PET-OMAD-S (machine-learned potential) run on monoclinic InPd2 in C2/m, no. 12 finished: conventional cell volume = 193.9 Å³, number of atoms in the cell = 12
SevenNet-0 (machine-learned potential) run on monoclinic Pt2Ti2S5O3 in Cm, no. 8 finished: volume of the unit cell = 375.5 Å³, number of atoms in the cell = 24